SevenNet-0 (machine-learned potential) run on ordered MgW0.5Mo0.5N2 (space group P-6m2, no. 187) finished: minimum optical phonon frequency ω_min at the Γ point (imaginary modes negative) = 56.46 cm^-1
HSE06 run on MgCrSi2O6 (space group C2/c, no. 15) finished: calculated smallest direct band-gap energy E_g,dir = 3.68 eV